DFT results

When InGaSe2 (space group P4/mmm) is calculated with PET-MAD-S 1.6 (machine-learned potential), the cell volume V is 92.17 Å³ and the number of formula units Z is 1.
We ran PET-MAD-S 1.6 (machine-learned potential) on W2MoO9 (space group P-3m1) and found that its conventional cell volume is 163.8 Å³ and its number of atoms in the cell is 12.
When BeTiB (space group P-6m2) is calculated with DFT-PBE, the cell volume V is 29.29 Å³ and the number of formula units Z is 1.
When BiPtCr2O8 (space group Cmmm) is calculated with r²SCAN+U, the conventional cell volume is 264.2 Å³ and the number of atoms in the cell is 24.
When Cd3HgSe4 (space group R-3m) is calculated with DFT (r2SCAN), the conventional cell volume (hexagonal axes) is 556.6 Å³ and the number of formula units Z is 3.
When Zr4Cd2O (space group C2/m) is calculated with DFT (r2SCAN), the unit-cell volume (14 atoms) is 271.9 Å³ and the volume per atom is 19.42 Å³.
We ran EAM (force field) on MgTiPtCu (space group F-43m) and found that its unit cell volume is 264.2 Å³ and its number of atoms in the cell is 16.
When Al3As2P (space group Imm2) is calculated with DFT-PBE, the unit cell volume (12 atoms) is 271.2 Å³.
When Ca2YVO6 (space group P21/c) is calculated with DFT (r2SCAN), the volume of the unit cell (Z = 2) is 245.2 Å³.
When In2AlN3 (space group P3m1) is calculated with PET-OMAD-S (machine-learned potential), the unit cell volume (6 atoms) is 82.70 Å³.
We ran DFT-PBEsol on MgCd4O5 (space group P63mc) and found that its cell volume (20 atoms) is 308.1 Å³.
We ran PET-MAD-S 1.6 (machine-learned potential) on In4AlPSb4 (space group R3m) and found that its unit cell volume (hexagonal axes) is 956.5 Å³ and its number of atoms in the cell is 30.
We ran r²SCAN+rVV10 on half-Heusler ZrNiGe (space group F-43m) and found that its volume of the unit cell is 199.2 Å³ and its number of formula units Z is 4.
When La6InSe5 (space group C2/m) is calculated with r²SCAN+rVV10, the cell volume is 705.1 Å³, the number of atoms in the cell is 24 and the volume per atom is 29.38 Å³.
We ran PET-OMat-S (machine-learned potential) on In5P2AsNSb (space group Cm) and found that its cell volume V is 523.7 Å³ and its number of formula units Z is 2.
We ran DFT (r2SCAN) on SrPd2Sb (space group Pnma) and found that its unit cell volume is 360.8 Å³ and its number of formula units Z is 4.
When YGaN2 (space group P3m1) is calculated with DFT (r2SCAN), the cell volume (Z = 2) is 118.1 Å³.
When fluorite-type magnesium fluoride (space group Fm-3m) is calculated with RPBE, the conventional cell volume is 129.5 Å³ and the number of atoms in the cell is 12.
When FeMoS4Cl (space group P4/nmm) is calculated with r²SCAN+rVV10, the unit-cell volume (Z = 2) is 353.7 Å³.
We ran r²SCAN+rVV10 on RbSc2SbSe5 (space group P21/m) and found that its conventional cell volume is 492.8 Å³ and its number of atoms in the cell is 18.
When CoPtSe4 (space group P2/m) is calculated with r²SCAN+rVV10, the volume of the unit cell is 114.2 Å³, the number of formula units Z is 1 and the volume per atom is 19.04 Å³.
When HfTiCSi (space group Pmn21) is calculated with SCAN, the conventional cell volume (8 atoms) is 113.5 Å³.
When Sc5N4P (space group C2/m) is calculated with DFT-PBE, the unit cell volume is 260.4 Å³, the number of atoms in the cell is 20 and the volume per atom is 13.02 Å³.
We ran OFR2 on HfZn3Ga3 (space group R-3m) and found that its unit cell volume (hexagonal axes) is 364.1 Å³, its number of atoms in the cell is 21 and its volume per atom is 17.34 Å³.